Simulation summary

compound, symmetry, functional, result
tetragonal Ir2MnGa, P4/mmm, r2SCAN meta-GGA, volume of the conventional unit cell 55.74 Å³; number of formula units Z 1; volume per atom 13.94 Å³
monoclinic Nb2WTaC4, Cm, r²SCAN+SOC, cell volume 180.0 Å³; number of atoms in the cell 16
tetragonal SnF4, I4/mmm, optB86b-vdW, volume of the conventional unit cell (Z = 2) 134.0 Å³; volume per atom 13.40 Å³
tetragonal Pb2ZrHfO6, P4/mmm, DFT (PBEsol), cell volume V (10 atoms) 140.5 Å³